Compound  Space group  Theory  Result
cubic Rb6SrCl8  Fm-3m  r²SCAN+rVV10 shifted to the HSE06 gap  photon energy hν at the 10 per micron onset of direct absorption 7.28 eV; absorption coefficient at 589 nm from direct transitions 0.00 per μm; η_max of an ideal 0.5 μm thick solar cell (direct transitions only) 0.0 %
triclinic C21H13BF2N2S  P-1  r²SCAN+rVV10 shifted to the HSE06 gap  photon energy hν at the 10 per micron onset of direct absorption 2.07 eV; η_max of an ideal 0.5 μm thick solar cell (direct transitions only) 20.4 %